Simulation summary

According to GFN1-xTB (tight binding), monoclinic SnSi6Ge7 in No. 5 has a volume of the conventional unit cell of 662.0 Å³ and a number of formula units Z of 2.
At the SevenNet-0 (machine-learned potential) level, rhombohedral BiAlO3 in No. 146 shows a cell volume (hexagonal axes) of 371.2 Å³ and a number of formula units Z of 6.
According to r2SCAN+SOC, tetragonal Ti2PdPtGe2 in No. 115 has a unit cell volume of 104.3 Å³ and a number of atoms in the cell of 6.
According to r2SCAN, Zr5Se8 in C2/m has a cell volume V of 633.4 Å³ and a number of atoms in the cell of 26.
According to r2SCAN+rVV10, Ca5UN5 in C2/m has a unit-cell volume (22 atoms) of 353.5 Å³.
According to PBE+D3(BJ), hexagonal TaReS4 in No. 187 has a volume of the unit cell (Z = 1) of 107.5 Å³.
According to r2SCAN, YSc2Al9 in P4/mmm has a cell volume of 212.5 Å³ and a number of atoms in the cell of 12.
According to PET-MAD-S 1.6 (machine-learned potential), fcc iridium in No. 225 has a unit cell volume (4 atoms) of 57.18 Å³.
According to r2SCAN+rVV10, WC-type hafnium monosulfide has a volume of the conventional unit cell of 33.94 Å³ and a number of formula units Z of 1.
At the r2SCAN+rVV10 level, trigonal SnPbSi2S6 in No. 149 shows a cell volume V of 239.1 Å³ and a number of atoms in the cell of 10.
According to r2SCAN, monoclinic Mg2Cu2Al3 in No. 12 has a volume of the conventional unit cell (Z = 2) of 227.2 Å³ and a volume per atom of 16.23 Å³.
According to PET-MAD-S 1.6 (machine-learned potential), MgGa2SnN4 in Pmm2 has a unit cell volume (Z = 1) of 101.6 Å³.
According to GFN1-xTB (tight binding), orthorhombic In4NP3 in No. 25 has a conventional cell volume (Z = 1) of 192.6 Å³.
At the vdW-DF3-opt1 level, tetragonal Ag2CuRu2 in No. 139 shows a conventional cell volume (Z = 2) of 145.1 Å³.
At the WC level, Mg2CdSnSe4 in Pmm2 shows a unit cell volume (Z = 1) of 183.2 Å³ and a volume per atom of 22.90 Å³.
According to PBEsol, Cu4Zn3Al2 in P-3m1 has a unit cell volume of 114.2 Å³ and a number of formula units Z of 1.